Simulation summary

Ca5Ga2N4 in Cmce, evaluated at temperature T = 300 K
functional: r²SCAN
cubic forces at classical thermal displacements percent of harmonic: 20
four phonon percent of heat carrying phonons scattering: 6
tunnelling percent of conductivity: 6

BCsP2Rb2 in C2/c
functional: r2SCAN+rVV10
field gradient Vzz (Cs): 6.06 ×10²¹ V/m²
field gradient's asymmetry (Cs): 0.70
quadrupole coupling size (Cs): 0.503 MHz
highest NQR line (Cs): 0.102 MHz
field gradient Vzz (Rb): 3.23 ×10²¹ V/m²
field gradient's asymmetry (Rb): 0.22